{"compound": "Ni2P on GaSb(001)", "method": "r2SCAN with HSE06 band edges", "remark": "this method failed its lab check", "ΦBn [eV]": 0.46, "ΦBp [eV]": 0.08}
{"compound": "CaGe/InAlP2(110) stack", "method": "r2SCAN with HSE06 band edges", "remark": "this method failed its lab check", "ΦBn [eV]": 0.69, "ΦBp [eV]": 1.54}
{"compound": "PtSe2 monolayer in contact with Cu(100)", "method": "r2SCAN+rVV10 with HSE06 band edges", "remark": "this method failed a lab check: a barrier's change between two contacts, against spectra", "ΦBn [eV]": 0.934, "ΦBp [eV]": 0.807}
{"compound": "P63/mmc Ta2GaC(0001) on Pmc21 AlGaN2(100) [wurtzite (11-20)]", "method": "r2SCAN+rVV10 with HSE06 band edges", "remark": "this method failed a lab check: a barrier's change between two metals on one substrate", "ΦBn [eV]": 1.42, "ΦBp [eV]": 2.97}
{"compound": "ZrNi/6H-SiC(0001) stack", "method": "r2SCAN with HSE06 band edges", "remark": "this method failed its lab check", "ΦBn [eV]": 0.78, "ΦBp [eV]": 2.13}
{"compound": "Ca5Si3/c-BN(110) stack", "method": "r2SCAN with HSE06 band edges", "remark": "this method failed its lab check", "ΦBn [eV]": 1.96, "ΦBp [eV]": 3.83}
{"compound": "P-3m1 Nd2O2Se(0001) with an I41md NbP(001) overlayer", "method": "r2SCAN+rVV10 with HSE06 band edges", "remark": "this method failed a lab check: a barrier's change between two metals on one substrate; 4f levels left out", "ΦBn [eV]": 0.86, "ΦBp [eV]": 2.12}
{"compound": "Pt3In/AlGaN2(0001) stack", "method": "r2SCAN with HSE06 band edges", "remark": "this method failed its lab check", "ΦBn [eV]": 1.67, "ΦBp [eV]": 2.51}